DFT results

compound, symmetry, method, remark, net magnetic moment [μB/formula unit]
USi2, No. 141, RPBE, in its own antiferromagnetic order, 0.00
NdTe3, No. 63, rev-vdW-DF2, 4f moments left out, 0.00
NiPtFe3, No. 99, DFT (PBEsol), another spin order may be lower, 8.97
Li4H2Te3, P-3m1, r2SCAN+D4, -, 0.00